First-principles data

HfSnO4 (I41/amd); PET-OMAD-S+D3(BJ) (machine-learned potential); unit cell volume 304.6 Å³; number of formula units Z 4
Ti₃W₃Zr₂Si₈ (Pmm2); DFT (PBE); volume of the conventional unit cell 253.0 Å³; number of formula units Z 1
Sc3GaB5Al3N12 (P31m); DFT (PBEsol); volume of the unit cell 225.0 Å³; number of formula units Z 1
IrBe3 (Pm-3m); DFT (r2SCAN); cell volume V (Z = 1) 38.80 Å³; volume per atom 9.700 Å³
In₄Au (Ccce); hybrid DFT (HSE06); unit cell volume (Z = 4) 501.5 Å³; volume per atom 25.07 Å³
NbAlSr₂O₆ (Fm3̄m); N12-SX; volume of the conventional unit cell 469.2 Å³; number of atoms in the cell 40
zinc-blende SrO (F4̄3m); hybrid DFT (HSE06); conventional cell volume (Z = 4) 174.7 Å³
TlKBr₂ (P3̄m1); DFT (PBEsol); volume of the conventional unit cell (4 atoms) 141.5 Å³
AlNi₆Ti (Pmm2); PET-OMat-S (machine-learned potential); cell volume 92.27 Å³; number of formula units Z 1
Zn₂HgCd₂Te₅ (Cm); DFT (PBE); cell volume 670.1 Å³; number of formula units Z 2
Fe₂MgSiN₄ (Pmn2₁); DFT (r2SCAN); unit cell volume (Z = 2) 176.0 Å³
Cs3NaW2O8 (P-3m1); hybrid DFT (HSE06); unit cell volume 298.1 Å³; number of formula units Z 1; volume per atom 21.29 Å³
Bi₂AcLi₂K (P3̄m1); PET-OMat-S (machine-learned potential); unit cell volume 195.1 Å³; number of atoms in the cell 6
V₃W₂C₅ (I4̄m2); DFT (r2SCAN); cell volume 239.5 Å³; number of formula units Z 2
SrLa3Bi3Te (P4/mmm); DFT (r2SCAN); volume of the unit cell 297.0 Å³; number of formula units Z 1
AlFe₂MoN (P4/mmm); DFT (r2SCAN); volume of the unit cell (Z = 1) 59.20 Å³
Ca3In4Sn (Cmcm); DFT (r2SCAN); cell volume 903.7 Å³; number of atoms in the cell 32; volume per atom 28.24 Å³
Co₂SrO₃ (Cmmm); DFT (PBEsol); unit cell volume 152.8 Å³; number of atoms in the cell 12; volume per atom 12.74 Å³
TiMo2TaS8 (P-6m2); GFN1-xTB (tight binding) (remark: doubtful: it relaxed to a cell whose proportions differ from the given one's by over 8%); cell volume V (12 atoms) 209.6 Å³
C₁₂H₁₉CuN₅O₂S (P1̄); r2SCAN+rVV10; unit cell volume (80 atoms) 717.6 Å³
In₄PSb₃ (P3m1); vdW-DF; unit cell volume 289.6 Å³; number of formula units Z 1
BiLi₅I₂ (P6₃mc); r2SCAN+rVV10; unit cell volume (Z = 2) 438.2 Å³
kappa-phase NiMo₄Hf₉; DFT (r2SCAN); unit cell volume 547.1 Å³; number of formula units Z 2
Al₅Ti (R3̄c); DFT (r2SCAN); unit cell volume (hexagonal axes, 36 atoms) 574.0 Å³